DFT results

crystal; symmetry; system; functional; result
Pd5SnP; P4/mmm; -; DFT-r2SCAN; bulk modulus 171 GPa
Y2MgTe4; C2/m; at a temperature of 600 K; r2SCAN+rVV10; "frequency below which heat is carried (50%) 37 cm-1; frequency below which heat is carried (90%) 92 cm-1"